* ScTi2NbN4 [P2/m]: r2SCAN visible transmittance T_vis at a film thickness of 10 nm 67 %, hyperbolic spectral bandwidth Δ(ħω) 0.00 eV, average interband contribution to Im(ε) in the 800–2500 nm range 24
* cubic NaBr(100)/hexagonal BN(0001) interface: r²SCAN+rVV10 separation work 0.232 J/m2, shortest interfacial contact distance 3.50 angstrom, potential step due to the interface dipole 0.225 eV
* orthorhombic magnesium dioxide [Immm]: HSE06 atomic volume 9 Å3/atom
* I-42d MgGeP2(001) on Fm-3m PbS(100): r²SCAN+rVV10 shortest interfacial contact distance 2.15 angstrom
* BaBiBS4 [C2/m], Sn on Bi's site, in the growth that favours it most: r²SCAN with HSE06 band edges (remark: further charges may be stable) charge-state +1 formation energy (E_F at the VB maximum) -0.81 eV, charge-state -1 formation energy (E_F at the VB maximum) 1.54 eV
* monoclinic Tl3Ag2PaSe6 [C2/m]: r²SCAN+rVV10 N(E_F) with SOC 0.46 per eV per atom
* tetragonal Cr3Ir5 [I4/mmm]: r2SCAN nearest-neighbour bond length d(Cr–Ir) 2.66 angstrom, closest Ir–Ir contact distance 2.69 angstrom
* γ-manganese(IV) oxide [C2/m]: r²SCAN+U and HSE06 band center of the strongest IR absorption 512 cm⁻¹, highest infrared intensity among the vibrational modes 1047 km/mol, total infrared absorption intensity 3954 km/mol, maximum polar-mode LO frequency ω_LO 824 cm⁻¹
* orthorhombic cobalt(III) phosphate [Pna21]: r²SCAN+U shifted to the HSE06 gap refractive index at 589 nm for light polarized along a 1.85, b-axis refractive index at 589 nm 1.80, n_c(589 nm) 1.72
* monoclinic scandium sesquitelluride [C2/m]: r²SCAN+rVV10 phonon free energy at 50 K 24 meV/atom, phonon free energy at 100 K 18 meV/atom, phonon free energy at 200 K -6 meV/atom, phonon free energy at 298 K -41 meV/atom, phonon free energy at 600 K -194 meV/atom, phonon free energy at 1000 K -457 meV/atom
* triclinic ordered Ge0.1875Si0.8125 [P1], N_{Ge}, 1a site at (0, 0, 0): DD-RSH-CAM E(+1/0) - E_VBM 0.10 eV, E_CBM - E(+1/0) 0.94 eV, E(0/-1) - E_VBM 0.81 eV, E_CBM - E(0/-1) 0.23 eV
* Fm-3m Rb2O(111) on F-43m InP(110): r²SCAN+rVV10 with HSE06 band edges valence band offset of Rb2O with respect to InP 0.996 eV, conduction band offset of Rb2O with respect to InP 2.36 eV